Calculated properties

CsRbTeF6 (P3), +1% biaxial strain in the (0001) plane, other dimensions held; DD-RSH-CAM; theoretical band gap: 9.10 eV
Ga4SnBi2Se (I-42m, tetragonal); HSE06; volume per atom: 29.6 Å3/atom
CaAl2Si6O16 (P1); r2SCAN; maximum longitudinal piezoelectric stress coefficient: 0.51 C/m²; max. coupling kt²: 8.4 %
Li2UPuBr8 (P2/m); r2SCAN+U; magnetic moment: 0.67 μ_B/atom
Ag2In2GeS6 (Cc, monoclinic); r2SCAN; average Ag Bader charge: 0.47 e; average In Bader charge: 1.35 e; average Ge Bader charge: 1.45 e; average S Bader charge: -0.85 e
Ni3PdSi4 (001) (P21/m, monoclinic), terminated by Si over Ni; r2SCAN; WF: 4.69 eV
Ba2RhPd3Sn4 (P-4m2, tetragonal); r2SCAN; ωp: 4.22 eV; rms electron group velocity at EF: 5.35 ×10⁵ m/s; electrical resistivity times electron MFP: 15.6 ×10⁻¹⁶ Ω m²; smallest intraband plasma frequency: 2.70 eV; largest principal value of ωp: 4.80 eV; ρλ product along the best axis: 12.0 ×10⁻¹⁶ Ω m²
Mo3Cr3Si2 (R32, rhombohedral); r2SCAN; N(EF): 0.53 per eV per atom
V2FeIr (P4/nmm, tetragonal); r2SCAN; volume per atom: 13.1 Å3/atom
Rh2IrGa3 (P4/mmm), (001) surface, ending in half a plane of Ga over Rh, Ga and Ir; r2SCAN; outward shift δz of outer Ga atoms with respect to mid-slab: -0.23 angstrom
Ba2CeUO6 (I4/m, tetragonal); r2SCAN+U; Ce-projected spin moment magnitude from a calculation with spin-orbit coupling: 0.93 μB; U-projected spin moment magnitude from a calculation with spin-orbit coupling: 0.84 μB
HfNiCuIn (F-43m, cubic), (001) in-plane biaxial strain of -1%; HSE06; average DOS within approximately ±0.2 eV of the Fermi level: 0.291 states/eV per atom; mean Fermi velocity ⟨vF⟩: 5.739 10⁵ m/s; total energy per atom referenced to zero strain: 1.669 meV per atom; mean in-plane stress (negative in compression): -1.739 GPa
hollandite-type KIr4O8 (C2/m, monoclinic); r2SCAN; shear modulus G: 37.5 GPa; tensile modulus: 104 GPa; Poisson's ratio (μ): 0.38; density: 9.56 g/cm³; bulk modulus −V(∂P/∂V): 119 GPa; universal anisotropy index A^U: 14
CuPdAu7 (P312, trigonal); PET-OMat-S (machine-learned potential); formation energy: -0.05 eV/atom
TaVPd6 (P4/mmm, tetragonal), Hf atom occupying a Ta lattice site, 1 out of 4; r2SCAN+rVV10; substitutional energy: -1.66 eV
ordered Ga0.5Al0.5As0.5Sb0.5 (Pmm2, orthorhombic), at a pressure of 3 GPa; r2SCAN (remark: doubtful: the pseudopotential, basis or grid may have caused an error); lowest zone-centre optic mode frequency (negative when imaginary): 73.31 cm-1
SrMoO4(112)/YF3(101); r2SCAN+rVV10; work of separation W_sep: 0.961 J m⁻²; minimum interfacial distance: 2.36 angstrom; interface dipole Δ: -0.449 eV
FeGeO3 clinopyroxene (C2/c, monoclinic), at 600 kelvin; r2SCAN+U; wavenumber below which modes carry 50% of the heat in a polycrystal with 100 nm grains: 77 cm-1; wavenumber below which modes carry 90% of the heat in a polycrystal with 100 nm grains: 221 cm-1
ZnMn2SnO6 (R3, rhombohedral); r2SCAN+U; magnetic moment: 0.80 μ_B/atom
InTaO4 (I41/a, tetragonal), cell parameters taken from BiTaO4; MACE-MPA-0+D3(BJ) (machine-learned potential); lowest zone-centre optic mode frequency (negative when imaginary): -51.44 cm-1
CaNiSi2 (Cmcm, orthorhombic); r2SCAN; formation energy: -0.61 eV/atom
Y2Pt4In3 (P-3m1, trigonal); SevenNet-l3i5 (machine-learned potential) (remark: doubtful: it relaxed to a cell whose proportions differ from the given one's by over 8%); elastic stiffness c11: 156.2 GPa; elastic stiffness c12: 108.1 GPa; elastic stiffness c13: 75.12 GPa; elastic stiffness c33: 102.6 GPa; elastic stiffness c44: -267.3 GPa
FeGe2 (I4/mcm), at 6 GPa; PBEsol (remark: without LO-TO splitting); highest Γ-point phonon frequency: 334 cm-1
LaIrCuAl5 (Imm2, orthorhombic); r2SCAN; interband part of Im ε(ω) at a photon energy of 3 eV: 13; interband part of Im ε(ω) at a photon energy of 5 eV: 8.6
Cu3MgFe2O8 (R-3m, rhombohedral); r2SCAN+U; Cu magnetic moment: -0.84 μB; Fe magnetic moment: 3.71 μB
ordered Ir2Si0.25Ge0.75 (Pm, monoclinic); HSE06; theoretical band gap: 0.00 eV
SrPbHf2O6 (Imm2, orthorhombic); r2SCAN; volume per atom: 13.7 Å3/atom
a-Si0.6C0.22N0.18 (density 2.381 g/cm³); r2SCAN (remark: a learned potential made the glass); static dielectric constant ε0: 12.387
La2YCu2Ga2 (R-3m, rhombohedral); r2SCAN; average La Bader charge: 0.81 e; average Y Bader charge: 1.66 e; average Cu Bader charge: -0.76 e; average Ga Bader charge: -0.89 e
NaCl-type SnAs (210); r2SCAN+rVV10; WF: 4.50 eV
ordered Cd0.5Hg0.25Zn0.25Te (Amm2, orthorhombic); r2SCAN; volume per atom: 33.6 Å3/atom
ordered Cs2.5Na0.5H2F (Cmmm, orthorhombic); PBEsol; bulk modulus: 11 GPa